crystal & symmetry & system & lab value & method & remark & result \\
\hline
TiTaFeRu & #99 & - & - & r2SCAN & - & interband ε_2 averaged over 800–2500 nm 27 \\
K2DyTmTe4 & #10 & - & - & HSE06 & 4f levels left out & computed bandgap 1.9 eV \\
RuTaO4 & Cmmm & - & - & r2SCAN & - & heat of formation -2.1 eV per atom \\
BaZnSnS4 & #43 & Sn_{Zn}, site 16b at 0.11 0.12 0.75 & - & HSE06 & further charges may be stable & double donor level (+/2+) above E_v 1.61 eV; double donor level (+/2+) below E_c 1.81 eV; donor level (0/+) above E_v 1.62 eV; donor level (0/+) below E_c 1.80 eV \\
CsKSnF6 & C2 & - & - & PBEsol & - & cell volume per atom 23 Å3/atom \\
Pd deposited on InAs(100) & - & - & - & r2SCAN & - & energy per unit interface area -0.75 J/m2 \\
Ra2SrSe3 & #164 & Se_{i} & - & r²SCAN+rVV10 with HSE06 band edges & further charges may be stable & ZPL (e⁻ capture at q = +2) 2.36 eV; Franck–Condon shift for electron capture at charge +2 1.17 eV; avg. phonon energy (e⁻ capture at q = +2) 20 meV; lower limit of the Huang-Rhys parameter for electron capture at q = +2 57.3; classical energy barrier to non-radiative electron capture by the defect in charge state +2 0.30 eV; luminescence band maximum for radiative capture of an electron by the defect with charge +2 1.18 eV \\
Zr6CoAl2 & P-62m & - & - & r2SCAN & has imaginary modes; without LO-TO splitting & ω_max(Γ) 309 cm⁻¹ \\
β-TaON & - & V_{O}^0, O-rich & - & r2SCAN & - & formation energy E_f 5.9 eV \\
zincblende HgS & - & Cl_{S} & - & HSE06 & - & donor level (0/+) above E_v 0.39 eV; donor level (0/+) below E_c 0.00 eV \\
B1 GaN & - & - & GaN (hexagonal, P63mc): band gap 3.5 eV (0 K) & PBEsol & - & computed bandgap 0.6 eV \\
CoTaTe2 & P3m1 & - & - & r²SCAN+rVV10 & - & average volume of cobalt atoms by Bader partitioning 13.3 Å^3; average volume of tantalum atoms by Bader partitioning 14.9 Å^3; average volume of tellurium atoms by Bader partitioning 33.3 Å^3 \\
Ag3MnCl8 & #12 & - & - & r²SCAN+U+rVV10 & - & average Bader charge of Ag 0.83 e; average Bader charge of Mn 1.46 e; average Bader charge of Cl -0.49 e \\
Rb2KMg2F7 & I4/mmm & - & - & r²SCAN shifted to the HSE06 gap & - & refractive index n (λ → ∞) 1.43; ε_inf 2.04; refractive index n (λ = 589 nm) 1.43; double refraction at long wavelengths 0.001; Δn(589 nm) 0.001; Abbe coefficient 120 \\
LuZnGa2 & #123 & - & - & PBEsol & - & frequency of the lowest Γ-point optical mode (negative values denote imaginary frequencies) 93.01 cm⁻¹; 300 K lattice-scattering resistivity in the basal plane 11.95 μΩ-cm; phonon-limited resistivity along the c axis at 300 K 10.89 μΩ-cm; EPC constant λ 0.334; electron mean free path at 300 K 12.54 nm \\
Fe(111)/Cs2TeCl6(111) interface & - & - & - & r²SCAN+rVV10 with HSE06 band edges & this method failed a lab check: a barrier's change between two metals on one substrate & electron injection barrier 1.10 eV; hole injection barrier 2.09 eV \\